crystal; symmetry; system; method; result
CuMgPd2; I4/mmm, #139; -; r²SCAN; "permittivity at 633 nm (ε1) -9.4; permittivity at 633 nm (ε2) 17"
AlCu2InS4; I-42m, #121; 600 K; r²SCAN; "lattice thermal conductivity 3.0 W/(m K); isotopically pure lattice thermal conductivity 3.0 W/(m K); lattice thermal conductivity in 100 nm grains 1.6 W/(m K); lattice thermal diffusivity 1.5 mm²/s; isochoric heat capacity 2.04 MJ/(m³ K); heat capacity weighted anharmonic linewidth percent of frequency 6.7"
Ga2Th; I41/amd, #141; conduction-band electrons; HSE06+SOC; highest power factor over relaxation time (with a coefficient of at least 100 microvolt per K, 300 K) 69 ×10¹⁰ W/(m K² s)
HfPt2S10Ta2; C2/m, #12; (100)-plane biaxial strain: +1.5%, cell clamped out of plane; r²SCAN; density of states within about 0.4 eV of the Fermi level 0.314 states/eV per atom